Calculated properties

We ran GW (G0W0 from r²SCAN) on BaSb2B2O7 (R32) and found that its calculated band gap is 4.52 eV.